Simulation summary

Within r2SCAN+rVV10, HgCd4Te5 in R3m is found to have a basal-plane hole effective mass of 0.54 m₀ and a hole effective mass along the c axis of 4.0 m₀. Within DFT (r2SCAN), KRhO2 in R-3m, no. 166 is found to have a basal-plane hole effective mass of 5.4 m₀. Li4FeTeO6 in C2, no. 5 was studied in r2SCAN+U, where its m_h* (15° from a) equals 5.3 m₀, its m* of holes at 15° from the normal to (001) equals 10 m₀ and its hole effective mass along the b axis equals 48 m₀. Rb2Bi2O5 in P1, no. 1 was studied in DFT (r2SCAN), where its effective mass of holes at an angle of 6° to [1−10] equals 6.3 m₀, its effective mass of holes at an angle of 15° to [110] equals 12 m₀ and its m* of holes at 11° from the normal to (001) equals 30 m₀. C14H10N4O4 in P-1, no. 2 was studied in r2SCAN+rVV10, where its hole effective mass along the b axis equals 12 m₀. AgNiF3 in Pnma, no. 62 was studied in r2SCAN+U, where its hole effective mass along the b axis equals 12 m₀, its hole effective mass along the c axis equals 31 m₀ and its a-axis hole mass m_h,a equals 40 m₀. Within DFT (r2SCAN), Li2ZnSiSe4 in I-4, no. 82 is found to have a basal-plane hole effective mass of 1.4 m₀ and a hole effective mass along the c axis of 0.84 m₀. Within r2SCAN+U, maricite-type AgMnVO4 is found to have a hole effective mass along the b axis of 2.2 m₀.